Calculated properties

| Crystal | Space group | Functional | Result |
|---|---|---|---|
| YSc$_2$InN$_4$ | #119 | PBE | cell volume 204.4 Å³; number of formula units Z 2; volume per atom 12.77 Å³ |
| WMoAl10 | P312 | HISS | unit cell volume 179.9 Å³; number of formula units Z 1 |
| Sc$_3$Hf$_2$TaPt$_6$ | #65 | optB88-vdW | unit cell volume 429.8 Å³; number of atoms in the cell 24; volume per atom 17.91 Å³ |
| Nb2Ru3IrCo2 | Pmm2 | SevenNet-0 (machine-learned potential) | unit cell volume (Z = 1) 112.8 Å³; volume per atom 14.10 Å³ |
| Na$_3$PAs$_2$Br$_2$ | #42 | PBEsol | cell volume 909.4 Å³; number of atoms in the cell 32 |
| CoAl$_2$ | #225 | HISS | unit-cell volume (Z = 4) 172.3 Å³ |
| W$_2$Mo$_2$CrC$_5$ | #38 | PBEsol | unit-cell volume (20 atoms) 196.7 Å³ |
| AlGaAsSb | #9 | LDA | cell volume V 400.4 Å³; number of atoms in the cell 16 |